With PET-OMat-S (machine-learned potential), we obtain for Hf2Zr2TiN5 in R-3m a volume of the unit cell (hexagonal axes) of 344.5 Å³ and a number of atoms in the cell of 30.

With r²SCAN, we obtain for tetragonal HfZn$_{3}$Ga$_{3}$ in P4/mmm a volume of the unit cell of 233.0 Å³ and a number of formula units Z of 2.

Calculations on B2 AgMg in Pm-3m with r²SCAN (remark: doubtful) yield a volume of the unit cell of 35.84 Å³ and a number of formula units Z of 1.

Calculations on tetragonal KLaTi$_{2}$O$_{6}$ in P4/mmm with r²SCAN+rVV10 yield a volume of the unit cell of 118.3 Å³ and a number of atoms in the cell of 10.

With SOGGA, we obtain for trigonal Ta$_{3}$Co$_{7}$FeAl in P3m1 a volume of the unit cell of 143.0 Å³ and a number of formula units Z of 1.

With SOGGA, we obtain for hexagonal Nb$_{4}$Co$_{3}$ in P6/mmm a volume of the unit cell (Z = 1) of 98.04 Å³.

Calculations on cubic Sc$_{2}$Ru$_{6}$B in Fm-3m with PET-MAD-S 1.6 (machine-learned potential) yield a volume of the unit cell of 511.9 Å³ and a number of formula units Z of 4.

With GFN1-xTB (tight binding), we obtain for monoclinic ScInGa$_{2}$Al$_{4}$P$_{8}$ in Pm a volume of the unit cell of 352.4 Å³ and a number of atoms in the cell of 16.

Calculations on rhombohedral Mo$_{2}$Ti$_{3}$Hf$_{2}$N$_{7}$ in R3m with r²SCAN yield a volume of the unit cell (hexagonal axes) of 430.9 Å³ and a number of atoms in the cell of 42.

With PBEsol, we obtain for monoclinic TiSn$_{3}$S$_{4}$Te$_{4}$ in C2 a volume of the unit cell (24 atoms) of 636.5 Å³ and a volume per atom of 26.52 Å³.

Calculations on tetragonal Ba$_{2}$CuCl$_{4}$I$_{2}$ in I4/mmm with PBEsol yield a volume of the unit cell of 589.0 Å³ and a number of formula units Z of 2.

Calculations on orthorhombic Ba$_{2}$SrTi$_{3}$O$_{9}$ in Pmm2 with rigid-ion Morse (force field) (remark: doubtful) yield a volume of the unit cell of 188.6 Å³ and a number of atoms in the cell of 15.

With revPBE+D3, we obtain for hexagonal tungsten tetraboride (WB$_{4}$) in P6$_{3}$/mmc a volume of the unit cell of 80.40 Å³ and a number of atoms in the cell of 10.

With r²SCAN+rVV10, we obtain for orthorhombic Cs$_{2}$Se$_{3}$ in Imm2 a volume of the unit cell (Z = 2) of 369.0 Å³.

With r²SCAN, we obtain for monoclinic BaBOF$_{3}$ in P2$_{1}$/c a volume of the unit cell of 311.0 Å³ and a number of formula units Z of 4.

With r²SCAN, we obtain for orthorhombic GeV$_{2}$O$_{5}$ in Cmcm a volume of the unit cell of 352.6 Å³ and a number of atoms in the cell of 32.

With PET-OMat-S (machine-learned potential), we obtain for HfTa2C2 in Immm a volume of the unit cell (10 atoms) of 138.1 Å³ and a volume per atom of 13.81 Å³.

Calculations on L12 LuGa$_{3}$ with r²SCAN yield a volume of the unit cell of 72.26 Å³ and a number of atoms in the cell of 4.

With r²SCAN, we obtain for cubic Fr$_{2}$TlAlH$_{6}$ in Fm-3m a volume of the unit cell of 717.6 Å³ and a number of formula units Z of 4.

Calculations on cubic Y$_{3}$GaN in Pm-3m with r²SCAN yield a volume of the unit cell of 106.3 Å³, a number of formula units Z of 1 and a volume per atom of 21.25 Å³.

Calculations on tetragonal MgNi in P4/mmm with PET-OMAD-S (machine-learned potential) yield a volume of the unit cell of 27.31 Å³ and a number of formula units Z of 1.

With MACE-MPA-0 (machine-learned potential), we obtain for tetragonal HfNbN$_{2}$ in P4/mmm a volume of the unit cell of 45.40 Å³, a number of formula units Z of 1 and a volume per atom of 11.35 Å³.

Calculations on monoclinic Li$_{4}$HgS$_{3}$ in C2/m with r²SCAN yield a volume of the unit cell of 314.2 Å³, a number of formula units Z of 2 and a volume per atom of 19.64 Å³.

Calculations on monoclinic Cr$_{2}$W$_{5}$ in C2/m with MACE-MPA-0 (machine-learned potential) yield a volume of the unit cell (Z = 2) of 208.5 Å³.